{"formula": "ZrIrLiAl", "sg": "F-43m", "xc": "HSE12s", "conventional cell volume [Å³]": 246.8, "number of formula units Z": 4, "volume per atom [Å³]": 15.43}